{"formula": "Rb2PuBr2Cl4", "sg": "#12", "xc": "r²SCAN+U", "net magnetic moment μ [μB per atom]": 0.44}
{"formula": "TiTa7Fe4Ir6Sn8", "sg": "R3m", "xc": "r2SCAN", "net magnetic moment μ [μB per atom]": 0.00}
{"formula": "MnRhNiGa", "sg": "#216", "xc": "r2SCAN", "net magnetic moment μ [μB per atom]": 1.25}
{"formula": "GdNiO2", "sg": "#12", "xc": "r²SCAN+U", "net magnetic moment μ [μB per atom]": 0.00}
{"formula": "TlNiFe2Cl8", "sg": "#8", "xc": "r²SCAN+U+rVV10", "net magnetic moment μ [μB per atom]": 0.58}
{"formula": "Ba2NiB2O6", "sg": "#12", "case": "(100) slab, 12.3-Å-thick slab", "xc": "rMS-RPBEl", "net magnetic moment μ [μB per atom]": 0.18}
{"formula": "Cr2MnFeN", "sg": "#123", "xc": "r2SCAN", "net magnetic moment μ [μB per atom]": 0.17}
{"formula": "NpPd2Si2", "sg": "#139", "xc": "PBEsol", "remark": "not the ground state", "net magnetic moment μ [μB per atom]": 0.74}
{"formula": "NaTl-type LiZn", "sg": "Fd-3m", "xc": "r2SCAN", "net magnetic moment μ [μB per atom]": 0.00}
{"formula": "Co2Si", "sg": "#62", "case": "(110) slab, 7.3-Å-thick slab", "xc": "r2SCAN", "net magnetic moment μ [μB per atom]": 0.84}
{"formula": "Hf5Co4Pd", "sg": "#123", "xc": "r2SCAN", "net magnetic moment μ [μB per atom]": 0.00}
{"formula": "Tl2PaPuS4", "sg": "P2/m", "xc": "r²SCAN+rVV10", "net magnetic moment μ [μB per atom]": 0.00}
{"formula": "Zr4NbIn3", "sg": "#140", "xc": "r2SCAN", "net magnetic moment μ [μB per atom]": 0.00}
{"formula": "CrNbSe5", "sg": "#11", "xc": "r²SCAN+rVV10", "remark": "the magnetic order is undecided", "net magnetic moment μ [μB per atom]": 0.41}
{"formula": "Cs2UBr2F4", "sg": "#71", "xc": "r²SCAN+U", "net magnetic moment μ [μB per atom]": 0.22}
{"formula": "rutile MnF2", "xc": "r²SCAN+U", "net magnetic moment μ [μB per atom]": 0.00}
{"formula": "BaI2", "sg": "#164", "xc": "r2SCAN", "net magnetic moment μ [μB per atom]": 0.00}
{"formula": "CaFe2AmO6", "sg": "#4", "xc": "r²SCAN+U", "net magnetic moment μ [μB per atom]": 0.00}
{"formula": "PdV2Te6", "sg": "#12", "xc": "LDA", "net magnetic moment μ [μB per atom]": 0.23}
{"formula": "Ra2TaMoO6", "sg": "#225", "xc": "r²SCAN+U", "net magnetic moment μ [μB per atom]": 0.00}
{"formula": "HfP2O7", "sg": "#14", "xc": "r2SCAN", "net magnetic moment μ [μB per atom]": 0.00}
{"formula": "Ba2VS4", "sg": "I4/mmm", "xc": "r2SCAN", "net magnetic moment μ [μB per atom]": 0.14}
{"formula": "Er2MoO6", "sg": "C2/c", "xc": "HSE06", "remark": "4f moments left out", "net magnetic moment μ [μB per atom]": 0.00}
{"formula": "W2VS5Te", "sg": "#156", "case": "same cell size and shape as W2ZrS5Te", "xc": "HSE06+D3(BJ)", "net magnetic moment μ [μB per atom]": 0.12}
{"formula": "Al2Np2O5", "sg": "#123", "xc": "r²SCAN+U", "net magnetic moment μ [μB per atom]": 0.00}
{"formula": "TiV3N4", "sg": "#221", "xc": "r2SCAN", "net magnetic moment μ [μB per atom]": 0.00}
{"formula": "KCeSeS", "sg": "#160", "xc": "r²SCAN+rVV10", "net magnetic moment μ [μB per atom]": 0.25}
{"formula": "SrCrNpO6", "sg": "#163", "xc": "r2SCAN", "net magnetic moment μ [μB per atom]": 0.33}
{"formula": "Co2PdCu2", "sg": "#12", "xc": "optPBE-vdW", "net magnetic moment μ [μB per atom]": 0.66}
{"formula": "MnTiMoO6", "sg": "#102", "xc": "r²SCAN+U", "net magnetic moment μ [μB per atom]": 0.56}
{"formula": "Sc5Co2In4", "sg": "#55", "xc": "r2SCAN", "net magnetic moment μ [μB per atom]": 0.00}
{"formula": "Ca2FeAl2HSi4BO16", "sg": "P-1", "xc": "r²SCAN+U", "net magnetic moment μ [μB per atom]": 0.15}